Task: estimate the DFT (PBEsol) result for intermetallic Pt₄AuSn (P2₁/m).
Answer: conventional cell volume 192.9 Å³ and number of formula units Z 2

Task: estimate the MACE-MPA-0 (machine-learned potential) result for ScBiAl₂O₆ (scandium bismuth aluminum oxide) (P3̄m1).
Answer: conventional cell volume 117.8 Å³ and number of formula units Z 1

Task: estimate the PET-OMAD-S (machine-learned potential) result for Ge1 Ru3 Si2 Zr3 (P6̄).
Answer: conventional cell volume 141.7 Å³ and number of formula units Z 1

Task: estimate the EAM (force field) result for intermetallic Ti₃MoAl₂ (P3̄m1).
Answer: conventional cell volume (6 atoms) 106.1 Å³

Task: estimate the DFT (PBEsol) result for intermetallic TaAgCu₄ (F4̄3m).
Answer: conventional cell volume 311.7 Å³ and number of atoms in the cell 24

Q: What does DFT (PBEsol) give for spinel MgIn2O4 (Fd-3m)?
A: The conventional cell volume is 734.2 Å³ and the number of formula units Z is 8.

Task: estimate the DFT (r2SCAN) result for Ba2RhAu (R3m) (remark: doubtful).
Answer: conventional cell volume (hexagonal axes, Z = 3) 467.3 Å³ and volume per atom 38.94 Å³

Q: What does DFT (r2SCAN) give for Ge1 Sc6 Te5 (C2/m)?
A: The conventional cell volume (24 atoms) is 598.1 Å³ and the volume per atom is 24.92 Å³.

Task: estimate the PET-OMat-S (machine-learned potential) result for intermetallic Ti₄FeCoIn₂ (P1̄).
Answer: conventional cell volume 270.4 Å³ and number of formula units Z 2

Q: What does r2SCAN+rVV10 give for Li₂PdBr₆ (lithium palladium bromide) (P3̄1m)?
A: The conventional cell volume is 227.2 Å³, the number of formula units Z is 1 and the volume per atom is 25.24 Å³.

Q: What does r2SCAN+rVV10 give for Be2 S4 Si1 (Pmn2₁)?
A: The conventional cell volume is 238.7 Å³ and the number of formula units Z is 2.

Q: What does SOGGA11 give for intermetallic MgPdNiIn (F4̄3m)?
A: The conventional cell volume is 266.8 Å³ and the number of atoms in the cell is 16.

Task: estimate the DFT (r2SCAN) result for BaCu(SeO3)2 (Pmn21).
Answer: conventional cell volume (Z = 4) 632.8 Å³ and volume per atom 15.82 Å³

Task: estimate the DFT (PBEsol) result for CoAs (cobalt arsenide) (P6₃/mmc).
Answer: conventional cell volume (Z = 2) 52.81 Å³

Task: estimate the DFT (LDA) result for MgPb₃O₄ (magnesium lead oxide) (P4mm).
Answer: conventional cell volume 139.7 Å³, number of formula units Z 1 and volume per atom 17.46 Å³

Task: estimate the r2SCAN+D4 result for Cl6 Ga3 Si1 (R3).
Answer: conventional cell volume (hexagonal axes, 60 atoms) 1720 Å³

Q: What does r2SCAN+D3(BJ) give for Ga1 Hg1 S1 Se1 (R3m)?
A: The conventional cell volume (hexagonal axes, Z = 6) is 570.2 Å³.

Task: estimate the PET-OMat-S (machine-learned potential) result for Ti₃TaNb₂Ge₄ (titanium tantalum niobium germanide) (Amm2).
Answer: conventional cell volume 330.5 Å³ and number of atoms in the cell 20

Q: What does DFT (PBEsol) give for B2 ScPt?
A: The conventional cell volume (2 atoms) is 34.70 Å³.

Task: estimate the PET-OMat-S (machine-learned potential) result for As1 Cd1 Pb1 Sb1 (Cm).
Answer: conventional cell volume 274.1 Å³, number of formula units Z 2 and volume per atom 34.26 Å³

Q: What does DFT (LDA) give for LiBiO₃ (lithium bismuth oxide) (R3̄)?
A: The conventional cell volume (hexagonal axes, Z = 6) is 360.1 Å³.

Q: What does PBE+D3(BJ) give for NbWSn₂S₈ (niobium tungsten tin sulfide) (Cm)?
A: The conventional cell volume is 490.6 Å³ and the number of formula units Z is 2.

Q: What does hybrid DFT (HSE06) give for SiH2 (Cmcm)?
A: The conventional cell volume is 224.8 Å³, the number of atoms in the cell is 12 and the volume per atom is 18.73 Å³.

Q: What does hybrid DFT (HSE06) give for Al4 As1 P2 Sb1 (P3m1)?
A: The conventional cell volume is 185.1 Å³ and the number of atoms in the cell is 8.

Q: What does DFT (r2SCAN) give for intermetallic Sr₂Mg₁₅Al₂ (R3̄m)?
A: The conventional cell volume (hexagonal axes) is 1411 Å³, the number of atoms in the cell is 57 and the volume per atom is 24.75 Å³.

Task: estimate the DFT (r2SCAN) result for Ag₃Au₅S₄ (silver gold sulfide) (R3̄m).
Answer: conventional cell volume (hexagonal axes) 1497 Å³ and number of formula units Z 6

Q: What does PET-OMat-S+D3(BJ) (machine-learned potential) give for Ba₃Sr₅Ti₈O₂₄ (barium strontium titanium oxide) (P4/mmm)?
A: The conventional cell volume is 493.1 Å³, the number of formula units Z is 1 and the volume per atom is 12.33 Å³.

Task: estimate the r2SCAN+SOC result for intermetallic Sc₂LiGa₃ (P3m1).
Answer: conventional cell volume 106.8 Å³, number of formula units Z 1 and volume per atom 17.79 Å³

Task: estimate the MACE-MPA-0 (machine-learned potential) result for HfTaMoC₃ (hafnium tantalum molybdenum carbide) (P3̄m1).
Answer: conventional cell volume 137.0 Å³ and number of atoms in the cell 12

Q: What does r2SCAN+rVV10 give for InGaS₂ (indium gallium sulfide) (P2/m)?
A: The conventional cell volume is 182.4 Å³ and the number of atoms in the cell is 8.

Q: What does DFT (LDA) give for NaInO₂ (sodium indium oxide) (R3̄m)?
A: The conventional cell volume (hexagonal axes) is 143.5 Å³, the number of formula units Z is 3 and the volume per atom is 11.96 Å³.

Task: estimate the DFT (PBEsol) result for intermetallic WRu₆Ti₅ (Cmmm).
Answer: conventional cell volume (24 atoms) 341.0 Å³